DFT results

Formula, Symmetry, Functional, Remark, Energy of mixing from NbAs2 and NbP2 in the C2/m structure [meV/atom]
ordered NbAs₀.₅P₁.₅, Cm, LDA, doubtful: it includes the strain energy of another functional's geometry, 10.62